compound & space group & functional & remark & result \\
\hline
C16H28N2O2Zn & C2 & LDA & doubtful: the cell isn't fully relaxed & volume of the unit cell 1545 Å³; number of atoms in the cell 196 \\
monoclinic C$_6$H$_3$F$_3$ & C2/c, monoclinic & rVV10 & - & volume of the conventional unit cell 511.4 Å³; number of atoms in the cell 48 \\
2H-WS2 & P63/mmc & optPBE-vdW & - & volume of the conventional unit cell (Z = 2) 113.4 Å³ \\
monoclinic Ga$_2$AlPAs$_2$ & Pm, monoclinic & GFN1-xTB (tight binding) & - & volume of the unit cell (Z = 2) 273.4 Å³ \\
cubic ZrO$_2$ & - & PET-OMat-S (machine-learned potential) & - & unit-cell volume 134.0 Å³; number of formula units Z 4 \\
tetragonal strontium tantalum oxide Sr$_2$TaO$_4$ & I4/mmm, tetragonal & MS-B86bl & - & unit-cell volume 208.9 Å³; number of formula units Z 2 \\
monoclinic Ba$_2$SiSe$_4$ & P2$_1$/m, monoclinic & r2SCAN+rVV10 & - & unit cell volume 419.7 Å³; number of atoms in the cell 14 \\
tetragonal bismuth iron oxide BiFeO$_4$ & I4$_1$md, tetragonal & r2SCAN+U+rVV10 & - & unit-cell volume 289.0 Å³; number of atoms in the cell 24 \\
diamond (C) & - & PET-OMAD-S (machine-learned potential) & - & cell volume V 44.91 Å³; number of atoms in the cell 8 \\
trigonal magnesium lanthanum copper phosphide MgLaCu$_2$P$_2$ & P-3m1, trigonal & HSEsol & - & unit cell volume 102.5 Å³; number of formula units Z 1 \\
orthorhombic Ti$_8$C$_2$N$_5$ & Immm, orthorhombic & PBEsol & - & unit cell volume 301.2 Å³; number of formula units Z 2; volume per atom 10.04 Å³ \\
NbMoPt4 & Pmmm & r2SCAN+SOC & - & cell volume V 92.61 Å³; number of atoms in the cell 6 \\
orthorhombic potassium silver americium telluride KAgAmTe$_3$ & Cmcm, orthorhombic & r2SCAN+rVV10 & - & unit-cell volume 781.4 Å³; number of atoms in the cell 24 \\
cubic gold vanadium selenide Au$_3$VSe$_4$ & P-43m, cubic & SCAN+rVV10 & - & unit cell volume 201.9 Å³; number of formula units Z 1 \\
monoclinic WMoS$_2$Se$_2$ & Cm, monoclinic & PET-OMAD-S+D3(BJ) (machine-learned potential) & - & volume of the unit cell 211.6 Å³; number of formula units Z 2; volume per atom 17.64 Å³ \\
H8Mn3P2O12 & P21/c & PBEsol+U & not the ground state & volume of the unit cell 450.1 Å³; number of formula units Z 2; volume per atom 9.002 Å³ \\
tetragonal CaGeN & P4/nmm, tetragonal & r2SCAN & - & cell volume V 95.15 Å³; number of formula units Z 2 \\
orthorhombic Ga$_3$AsSb$_2$ & Imm2, orthorhombic & PET-MAD-S 1.6 (machine-learned potential) & - & unit-cell volume 320.9 Å³; number of atoms in the cell 12 \\
monoclinic LaY$_4$Si$_2$O$_{12}$ & C2/m, monoclinic & HSE06 & - & volume of the conventional unit cell 475.4 Å³; number of formula units Z 2 \\
tetragonal Re-Rh-Ni compound ReRh$_5$Ni$_2$ & I4/mmm, tetragonal & PET-OMat-S (machine-learned potential) & - & unit cell volume (Z = 2) 214.4 Å³; volume per atom 13.40 Å³ \\
La2CrSbO7 & Imma & r2SCAN+U & - & unit cell volume (44 atoms) 585.2 Å³ \\
NaAlP2Se3S3 & P1 & r2SCAN+D3(BJ)-ATM & - & volume of the unit cell 226.8 Å³; number of formula units Z 1 \\
Sr4GeBr4 & P-43m & PBE+D3(BJ) & - & unit-cell volume (Z = 1) 366.2 Å³ \\
CuAu-I GaAlAs$_2$ & - & rSCAN & - & volume of the unit cell 91.62 Å³; number of formula units Z 1 \\
cubic Nb-Ru-Al compound Nb$_6$RuAl & Pm-3, cubic & r2SCAN & - & unit-cell volume 137.2 Å³; number of atoms in the cell 8 \\
tetragonal Nb-Ir compound Nb$_3$Ir$_5$ & P4/mmm, tetragonal & r2SCAN & - & cell volume (8 atoms) 122.6 Å³ \\
monoclinic lanthanum zinc chloride La$_2$Zn$_3$Cl$_{12}$ & C2/c, monoclinic & r2SCAN+rVV10 & - & volume of the conventional unit cell (Z = 4) 1707 Å³ \\
hexagonal niobium phosphide NbP & P-6m2, hexagonal & PBEsol & - & volume of the unit cell 31.18 Å³; number of atoms in the cell 2 \\
hexagonal Zr-Sn-Bi compound Zr$_{10}$Sn$_3$Bi$_3$ & P-62m, hexagonal & r2SCAN & - & unit cell volume (Z = 1) 372.5 Å³; volume per atom 23.28 Å³ \\
Hg2GeSiAs4 & I-4 & HSE06 & - & unit cell volume (16 atoms) 395.0 Å³ \\
triclinic Fe-Co-Ni compound Fe$_{10}$CoNi & P-1, triclinic & MEAM (force field) & - & unit-cell volume 140.2 Å³; number of formula units Z 1; volume per atom 11.68 Å³ \\
trigonal Mn-Al-Sn compound Mn$_3$Al$_2$Sn & P-3m1, trigonal & PBEsol & - & cell volume V (Z = 1) 79.64 Å³; volume per atom 13.27 Å³ \\